- ordered K0.5Rb1.5LiBi in No. 6: HISS unit cell volume (8 atoms) 324.3 Å³, volume per atom 40.54 Å³
- KPb2V3O12 in No. 167: r²SCAN+U conventional cell volume (hexagonal axes) 1877 Å³, number of atoms in the cell 108